Compound	Symmetry	Case	Theory	Result
palladium rhodium selenide (PdRhSe₃)	R-3, No. 148	(10-10) face, thickness t = 5.5 Å	DFT (PBEsol)	electronic density of states near the Fermi level (within about 0.2 eV) 0.612 states/eV per atom
intermetallic BaPt₃Cu₂	P6/mmm, No. 191	-	LAK	electronic density of states near the Fermi level (within about 0.2 eV) 0.378 states/eV per atom
SiTe	P-3m1	sheet, 2 layers	MS-PBEl	electronic density of states near the Fermi level (within about 0.2 eV) 0.139 states/eV per atom
CoPt3Ni4	P4/mmm	-	DFT (PBEsol)	electronic density of states near the Fermi level (within about 0.2 eV) 1.394 states/eV per atom; spin polarization near the Fermi level -59.26 %; maximum local spin moment 1.893 Bohr magnetons